Simulation summary

| Compound | Symmetry | Method | Fraction of hole scattering due to polar phonons in the pure crystal at 900 K [%] | Ratio of the maximum p-type power factor along the best axis to the worst-axis power factor at the same carrier concentration (AMSET, 900 K) | Maximum p-type power factor along the best axis at 900 K from AMSET [μW/(cm K²)] | AMSET electrical conductivity at 900 K for a hole concentration of 10¹⁹ cm⁻³ [S/cm] | Hole drift mobility μ computed using AMSET at a carrier density of 10¹⁹ cm⁻³ and 900 K [cm²/Vs] |
|---|---|---|---|---|---|---|---|
| MgCdSeS | P3m1, no. 156 | AMSET without the carriers' screening of phonons (r2SCAN's bands fitted to HSE06's, with spin-orbit coupling) | 92 | 12.2 | 9.7 | 7 | 4 |